First-principles data

Hg3TeSe2 in No. 9
functional: r2SCAN+rVV10
electric field gradient (EFG) V_zz at tellurium nuclei: -3.41 ×10²¹ V/m²
asymmetry parameter of the electric field gradient at Te: 0.31

Y5In4Al in No. 123
functional: DFT (r2SCAN)
electric field gradient (EFG) V_zz at aluminum nuclei: 0.10 ×10²¹ V/m²
asymmetry parameter of the electric field gradient at Al: 0.00
magnitude of the Al quadrupole coupling constant: 0.371 MHz
highest Al NQR frequency: 0.111 MHz

Y4NiRu2 in R-3m
functional: DFT (r2SCAN)
electric field gradient (EFG) V_zz at nickel nuclei: 0.11 ×10²¹ V/m²
asymmetry parameter of the electric field gradient at Ni: 0.00
magnitude of the Ni quadrupole coupling constant: 0.447 MHz
highest Ni NQR frequency: 0.223 MHz
electric field gradient (EFG) V_zz at ruthenium nuclei: -0.81 ×10²¹ V/m²
asymmetry parameter of the electric field gradient at Ru: 0.00

HfZrC in No. 156
functional: DFT (r2SCAN)
electric field gradient (EFG) V_zz at hafnium nuclei: 4.02 ×10²¹ V/m²
asymmetry parameter of the electric field gradient at Hf: 0.00
magnitude of the Hf quadrupole coupling constant: 328 MHz
highest Hf NQR frequency: 70.3 MHz
electric field gradient (EFG) V_zz at zirconium nuclei: 0.98 ×10²¹ V/m²
asymmetry parameter of the electric field gradient at Zr: 0.00

wurtzite-stannite Cu2HgSiS4
functional: DFT (r2SCAN)
electric field gradient (EFG) V_zz at copper nuclei: 1.27 ×10²¹ V/m²
asymmetry parameter of the electric field gradient at Cu: 0.51
magnitude of the Cu quadrupole coupling constant: 6.76 MHz
highest Cu NQR frequency: 3.52 MHz
electric field gradient (EFG) V_zz at silicon nuclei: 0.184 ×10²¹ V/m²

Mg2ZrAg in No. 123
functional: DFT (r2SCAN)
electric field gradient (EFG) V_zz at magnesium nuclei: -0.60 ×10²¹ V/m²
asymmetry parameter of the electric field gradient at Mg: 0.03
magnitude of the Mg quadrupole coupling constant: 2.90 MHz
highest Mg NQR frequency: 0.870 MHz
electric field gradient (EFG) V_zz at zirconium nuclei: -1.04 ×10²¹ V/m²
asymmetry parameter of the electric field gradient at Zr: 0.95

BaMgGaSn2 in No. 119
functional: DFT (r2SCAN)
electric field gradient (EFG) V_zz at tin nuclei: -20.8 ×10²¹ V/m²
asymmetry parameter of the electric field gradient at Sn: 0.28

Ba7AgBi2O2 in No. 139
functional: r2SCAN+rVV10
electric field gradient (EFG) V_zz at silver nuclei: 3.27 ×10²¹ V/m²
asymmetry parameter of the electric field gradient at Ag: 0.04
electric field gradient (EFG) V_zz at bismuth nuclei: -11.4 ×10²¹ V/m²
asymmetry parameter of the electric field gradient at Bi: 0.09
magnitude of the Bi quadrupole coupling constant: 116 MHz
highest Bi NQR frequency: 19.4 MHz

FeCo2Al8 in No. 71
functional: DFT (r2SCAN)
electric field gradient (EFG) V_zz at iron nuclei: -3.20 ×10²¹ V/m²
asymmetry parameter of the electric field gradient at Fe: 0.52
electric field gradient (EFG) V_zz at cobalt nuclei: 3.83 ×10²¹ V/m²
asymmetry parameter of the electric field gradient at Co: 0.38
magnitude of the Co quadrupole coupling constant: 38.9 MHz
highest Co NQR frequency: 8.22 MHz

ThRh2Cd in P4/mmm
functional: DFT (r2SCAN)
electric field gradient (EFG) V_zz at cadmium nuclei: -1.80 ×10²¹ V/m²
asymmetry parameter of the electric field gradient at Cd: 0.00

Sc6Pt2S in No. 14
functional: DFT (r2SCAN)
electric field gradient (EFG) V_zz at sulfur nuclei: -1.20 ×10²¹ V/m²
asymmetry parameter of the electric field gradient at S: 0.94
magnitude of the S quadrupole coupling constant: 2.01 MHz
highest S NQR frequency: 1.14 MHz

InGaTe3 in No. 9
functional: r2SCAN+rVV10
electric field gradient (EFG) V_zz at indium nuclei: -7.51 ×10²¹ V/m²
asymmetry parameter of the electric field gradient at In: 0.32
magnitude of the In quadrupole coupling constant: 140 MHz
highest In NQR frequency: 23.2 MHz
electric field gradient (EFG) V_zz at gallium nuclei: -3.98 ×10²¹ V/m²
asymmetry parameter of the electric field gradient at Ga: 0.34

Sc5Co2Ge in No. 140
functional: DFT (r2SCAN)
electric field gradient (EFG) V_zz at cobalt nuclei: 4.27 ×10²¹ V/m²
asymmetry parameter of the electric field gradient at Co: 0.36
magnitude of the Co quadrupole coupling constant: 43.4 MHz
highest Co NQR frequency: 9.18 MHz
electric field gradient (EFG) V_zz at germanium nuclei: 4.10 ×10²¹ V/m²
asymmetry parameter of the electric field gradient at Ge: 0.14

Ca2Cu3ZnAs4 in No. 115
functional: DFT (r2SCAN)
electric field gradient (EFG) V_zz at calcium nuclei: 0.70 ×10²¹ V/m²
asymmetry parameter of the electric field gradient at Ca: 0.37
magnitude of the Ca quadrupole coupling constant: 0.693 MHz
highest Ca NQR frequency: 0.146 MHz
electric field gradient (EFG) V_zz at zinc nuclei: -0.73 ×10²¹ V/m²
asymmetry parameter of the electric field gradient at Zn: 0.00

LaAu8Ga4 in No. 139
functional: DFT (r2SCAN)
electric field gradient (EFG) V_zz at lanthanum nuclei: 1.88 ×10²¹ V/m²
asymmetry parameter of the electric field gradient at La: 0.00
magnitude of the La quadrupole coupling constant: 9.37 MHz
highest La NQR frequency: 2.01 MHz
electric field gradient (EFG) V_zz at gallium nuclei: -2.68 ×10²¹ V/m²
asymmetry parameter of the electric field gradient at Ga: 0.29

Nb2Fe5SiB2 in No. 127
functional: DFT (r2SCAN)
electric field gradient (EFG) V_zz at niobium nuclei: 5.94 ×10²¹ V/m²
asymmetry parameter of the electric field gradient at Nb: 0.56
magnitude of the Nb quadrupole coupling constant: 45.9 MHz
highest Nb NQR frequency: 7.46 MHz
electric field gradient (EFG) V_zz at silicon nuclei: 2.04 ×10²¹ V/m²
asymmetry parameter of the electric field gradient at Si: 0.00

TiNb2Rh in No. 99
functional: DFT (r2SCAN)
electric field gradient (EFG) V_zz at titanium nuclei: 0.46 ×10²¹ V/m²
asymmetry parameter of the electric field gradient at Ti: 0.00
magnitude of the Ti quadrupole coupling constant: 2.73 MHz
highest Ti NQR frequency: 0.586 MHz
electric field gradient (EFG) V_zz at rhodium nuclei: -9.32 ×10²¹ V/m²
asymmetry parameter of the electric field gradient at Rh: 0.00

LaCuSnS3 in No. 62
functional: DFT (r2SCAN)
electric field gradient (EFG) V_zz at lanthanum nuclei: -3.23 ×10²¹ V/m²
asymmetry parameter of the electric field gradient at La: 0.67
magnitude of the La quadrupole coupling constant: 16.1 MHz
highest La NQR frequency: 3.29 MHz
electric field gradient (EFG) V_zz at copper nuclei: 2.37 ×10²¹ V/m²
asymmetry parameter of the electric field gradient at Cu: 0.46

CeTcAsN in No. 129
functional: DFT (r2SCAN)
electric field gradient (EFG) V_zz at technetium nuclei: 4.18 ×10²¹ V/m²
asymmetry parameter of the electric field gradient at Tc: 0.00
magnitude of the Tc quadrupole coupling constant: 13.0 MHz
highest Tc NQR frequency: 2.17 MHz
electric field gradient (EFG) V_zz at arsenic nuclei: -3.96 ×10²¹ V/m²
asymmetry parameter of the electric field gradient at As: 0.00

Cr6C3N in No. 12
functional: DFT (r2SCAN)
electric field gradient (EFG) V_zz at nitrogen nuclei: -0.73 ×10²¹ V/m²
asymmetry parameter of the electric field gradient at N: 0.92
magnitude of the N quadrupole coupling constant: 0.362 MHz
highest N NQR frequency: 0.355 MHz

Ti2Nb6Ru in No. 12
functional: DFT (r2SCAN)
electric field gradient (EFG) V_zz at titanium nuclei: 0.97 ×10²¹ V/m²
asymmetry parameter of the electric field gradient at Ti: 0.67
magnitude of the Ti quadrupole coupling constant: 5.82 MHz
highest Ti NQR frequency: 1.19 MHz
electric field gradient (EFG) V_zz at ruthenium nuclei: 5.93 ×10²¹ V/m²
asymmetry parameter of the electric field gradient at Ru: 0.73

Cs2TlBiCl6 in No. 14
functional: r2SCAN+rVV10
electric field gradient (EFG) V_zz at bismuth nuclei: 1.70 ×10²¹ V/m²
asymmetry parameter of the electric field gradient at Bi: 0.38
magnitude of the Bi quadrupole coupling constant: 17.4 MHz
highest Bi NQR frequency: 2.86 MHz

K3Y2BiS6 in No. 12
functional: r2SCAN+rVV10
electric field gradient (EFG) V_zz at yttrium nuclei: 1.86 ×10²¹ V/m²
asymmetry parameter of the electric field gradient at Y: 0.00
electric field gradient (EFG) V_zz at bismuth nuclei: -4.65 ×10²¹ V/m²
asymmetry parameter of the electric field gradient at Bi: 0.01
magnitude of the Bi quadrupole coupling constant: 47.4 MHz
highest Bi NQR frequency: 7.90 MHz

Ca3LaCr2Ti2O12 in No. 1
functional: r2SCAN+U
electric field gradient (EFG) V_zz at lanthanum nuclei: 8.69 ×10²¹ V/m²
asymmetry parameter of the electric field gradient at La: 0.74
magnitude of the La quadrupole coupling constant: 43.3 MHz
highest La NQR frequency: 8.73 MHz